## Li₂SrGeS₄ (I4̄2m, #121)
r2SCAN results
remark: signs depend on the cell's orientation
linear electrooptic coefficient r63 (electronic only): 1.38 pm/V
linear electrooptic coefficient r41 (electronic only): 1.39 pm/V

## Fe2(O2)F5 (Imma)
r2SCAN+U results
calculated band gap: 0.50 eV

## MnPd₁₄Sn (P4/mmm, #123)
r2SCAN results
modulus of rigidity: 48.3 GPa
modulus of elasticity: 133 GPa
lateral contraction ratio ν: 0.37
ρ: 11.4 g cm⁻³
bulk modulus (K): 175 GPa
universal anisotropy index A^U: 1.8

## SbP3O9 (C2221)
HSE06 results
high-frequency dielectric constant: 2.91
optical refractive index: 1.70
Δn: 0.024
sub-gap reflectivity R: 0.068
electronic polarizability α_e: 16.0 Å³ per formula unit

## La₂Ni (C2/m, #12)
r2SCAN results
elastic tensor component C11: 42.5 GPa
elastic tensor component C12: 24.2 GPa
elastic tensor component C13: 18.5 GPa
elastic tensor component C22: 68.4 GPa
elastic tensor component C23: 29.7 GPa
elastic tensor component C33: 51.9 GPa

## V₄W₄Cr (I4/mmm, #139)
r2SCAN results
ρλ along the worst axis: 8.21 ×10⁻¹⁶ Ω m²

## Rh₉PdPt₂ (P4/mmm, #123)
r2SCAN results
Pd magnetic moment: 0.28 μB
Pt magnetic moment: 0.07 μB

## RbScIn₂Cl₆ (R3, #146), neutral Clᵢ defect, relative to the pure elements, supercell of 30 atoms
PBEsol results
formation energy: -0.47 eV

## Sc₃HfSb₄ (Cmmm, #65)
r2SCAN+rVV10 results
Sc 3d orbital occupancy per atom: 1.9
Sc 3d-band center vs. E_F (occupied states): -2.60 eV
Hf 5d orbital occupancy per atom: 3.0
Sb 5s orbital occupancy per atom: 1.6
Sb 5s-band center vs. E_F (occupied states): -9.94 eV
Sb 5p orbital occupancy per atom: 3.9

## Zn2VIO7 (Pc)
r2SCAN results
highest polar longitudinal optical phonon frequency: 961 1/cm

## La2Pd3GaSi4 (P-4m2)
r2SCAN results
unscreened plasma energy of the conduction electrons: 4.61 eV
minimum Drude plasma frequency over polarization directions: 2.52 eV
lowest volume plasmon energy E_p: 15.14 eV
α_s (opaque sample): 44 %
luminous transmittance of a 10 nm thick film: 26 %
width of the hyperbolic region: 0.00 eV

## inverse perovskite Sc₃AlN
r2SCAN results
interband part of Im ε(ω) at a photon energy of 3 eV: 12
interband part of Im ε(ω) at a photon energy of 5 eV: 5.8